Computed values

Within DFT-r2SCAN, Ni3Sn-type Ti3In is found to have a F_vib(50 K) of 34 meV atom⁻¹, a F_vib(100 K) of 31 meV atom⁻¹, a F_vib(200 K) of 15 meV atom⁻¹, a F_vib(298 K) of -12 meV atom⁻¹, a F_vib(600 K) of -136 meV atom⁻¹ and a F_vib(1000 K) of -360 meV atom⁻¹.

NiSiAsO (P4/nmm) was studied in DFT-r2SCAN, where its Im ε_inter at ħω = 3 eV equals 13 and its Im ε_inter at ħω = 5 eV equals 5.5.

half-Heusler ThNiSn(100) on top of cubic BaSnO3(100) was studied in r²SCAN+rVV10 with HSE06 band edges, where its VBO (ThNiSn − BaSnO3) equals 3.11 eV and its CBO (ThNiSn − BaSnO3) equals 0.759 eV.

SrBi2O4 (C2/m) (+0.75% biaxial strain in the (100) plane) was studied in rVV10, where its lowest optical phonon frequency at Γ (imaginary shown as negative) equals 36.87 cm-1.

Sc4InAl2N7 (R-3m) (at 1.5 GPa) was studied in DFT-r2SCAN, where its volumetric change equals -0.663 %.

Y2PdPt3In2 (P3m1) was studied in DFT-r2SCAN, where its D(EF) with spin-orbit interaction equals 0.58 per eV per atom.

InBiS3 (C2/m) was studied in r²SCAN+D3(BJ), where its ΔHf equals -0.60 eV atom⁻¹.

Na10Co4O9 (P-1) was studied in r²SCAN+U, where its energy above hull (E_hull) equals 0.0 meV atom⁻¹ and its ρ_calc equals 3.14 g/cm³.

SrScSi4N7 (P63mc) (gap: HSE06, wavelength: 589, thickness: 500) was studied in r²SCAN with independent particles and HSE06's gap, where absorption reaches 1 per μm (remark: by direct transitions alone, 0.24 eV above the indirect gap), where its absorption onset (α = 1 μm⁻¹) equals 4.58 eV.

Within DFT-r2SCAN, PdAuZnAl (P4mm) is found to have a zz component of the Pd electric-field-gradient tensor in its principal axis system of 1.06 ×10²¹ V/m², a Pd quadrupolar asymmetry parameter ηQ of 0.00, a modulus of the palladium nuclear quadrupole coupling e²Qq/h of 17.0 MHz, a frequency of the uppermost Pd NQR line of 5.10 MHz, a zz component of the Zn electric-field-gradient tensor in its principal axis system of -0.11 ×10²¹ V/m² and a Zn quadrupolar asymmetry parameter ηQ of 0.00.

Within Boltzmann equation in r²SCAN, with Cl's mass set to 88, Sr2(CN2)Cl2 (C2/m) (temperature: 300, mass of: Cl, mass: 88.0) is found to have an off-diagonal share of the phonon thermal conductivity at 300 K from r2SCAN Boltzmann transport with one atomic species assigned a different mass of 3.92 %, a four-phonon contribution to the total scattering rate of heat-carrying phonons at 300 K with one element's mass modified (BTE, r2SCAN) of 12.9 %, a mean free path Λ50 at which the normalized cumulative κ_lat reaches 0.5 (r²SCAN BTE, one element's mass modified, T = 300 K) of 21.5 nm, a r2SCAN phonon thermal conductivity in the a direction at 300 K from Boltzmann transport theory with one element's mass artificially altered of 3.59 W/m-K, a b-axis lattice thermal conductivity at 300 K (BTE, r2SCAN) with the atomic mass of one element changed of 3.25 W/m-K and a lattice thermal conductivity along the c axis at 300 K (BTE, r2SCAN, one element's mass modified) of 2.83 W/m-K.

La2Pd2GeP (P-6m2) was studied in DFT-r2SCAN, where its density of states at the Fermi level equals 0.48 per eV per atom.

The (010) surface of SrMgSn (Pnma) (7.3 Å film) was studied in DFT-HSE06, where its theoretical lowest direct band-gap energy E_dir equals 0.428 eV.

Within HSE06 + SOC, conduction electrons in Ca4PNSe (Cmcm) is found to have a highest power factor normalised by the relaxation time at 300 K of 3.0 ×10¹⁰ W/(m K² s), a highest power factor normalised by the relaxation time at 600 K of 8.2 ×10¹⁰ W/(m K² s) and a highest power factor normalised by the relaxation time at 900 K of 17 ×10¹⁰ W/(m K² s).

Within HSE06 + SOC, Ti2Ni2AlSb (I-42d) is found to have an intrinsic electron or hole concentration at 600 K of 1.9e+17 per cm³ and an intrinsic electron or hole concentration at 900 K of 4.9e+18 per cm³.

The (110) surface of WPd2Ag (P4/mmm) (3.9 Å film) was studied in DFT-PBEsol, where its density of states N(E) averaged over approximately EF ± 0.2 eV equals 0.781 states/eV per atom.

V2Ru3Ir3 (Pm) was studied in DFT-r2SCAN, where its Im ε_inter at ħω = 3 eV equals 36 and its Im ε_inter at ħω = 5 eV equals 11.

SbGaSSe2 (R3m) was studied in B3PW91, where its theoretical lowest direct band-gap energy E_dir equals 1.707 eV.

L12 VIr3(110)/rhombohedral TiNb3O6(10-11) was studied in r²SCAN+rVV10 (remark: this method failed a lab check: work of separation), where its interfacial work of separation equals 2.10 J/m².

Within DFT-r2SCAN, Ca2NiPt3Sb4 (P-4m2) is found to have a reflectance at a wavelength of 450 nm of 40 %, a reflectance at a wavelength of 550 nm of 42 %, a reflectance at a wavelength of 633 nm of 50 % and a reflectance at a wavelength of 650 nm of 52 %.

Within DFT-r2SCAN, InAl4S7 (Pmn21) is found to have a pressure coefficient of the band gap dE_g/dP of -7.4 meV/GPa, a theoretical slope of Eg versus the natural logarithm of volume of 0.17 eV, a theoretical slope of the minimum direct gap vs. ln(V/V0) of -0.31 eV, a d ln M/d ln V of 0.21 and a bulk modulus under hydrostatic loading of 23.1 GPa.

Within r²SCAN+D3(BJ)-ATM, Ti3RuAg4 (P4/mmm) is found to have a ΔHf of -0.11 eV atom⁻¹.

Within r²SCAN+U, AcNpO4 (C2/c) is found to have an E_VBM − E_VBM(opposite spin) of 1.04 eV and a spin splitting between the conduction band edges of 0.61 eV.

Y3CoAlS7 (P63) was studied in r²SCAN shifted to the HSE06 gap, where its electronic dielectric constant equals 6.19.